Computed values

formula, symmetry, method, remark, calculated reach of empty surface states into the gap [eV], calculated reach of filled surface states into the gap [eV], calculated part of the gap that surface states fill [eV]
Dy4Te3S4, C2/m, a search for surface states (r²SCAN+rVV10), 4f levels left out, 0.00, 0.03, 0.03